Formula; Space group; System; Method; Result
Ca₆Se₃S₂; No. 12; -; MACE-MPA-0 (machine-learned potential); minimum optical phonon frequency ω_min at the Γ point (imaginary modes negative) 91.38 1/cm
MnCrTe3; R-3; -; r2SCAN+rVV10; D(EF) with spin-orbit interaction 0.29 per eV per atom
MgYAu₂; No. 225; Cd_Mg center, 1/8 substitution; PBEsol; substitutional energy 0.36 eV
Sb₂TeSe₂(0001) (R3m) deposited on BaCl₂(001) (Pnma); -; -; r2SCAN+rVV10; "W_sep 0.256 J/m^2; shortest nearest-neighbour distance across the interface 3.41 Å; interface dipole -0.532 eV"